DFT results

| formula | symmetry | theory | remark | energy of mixing from Sc2SeS and Y2SeS in the R3m structure [meV/atom] |
|---|---|---|---|---|
| YScSeS | Cm | rMS-RPBEl | doubtful: it includes the strain energy of another functional's geometry | 13.89 |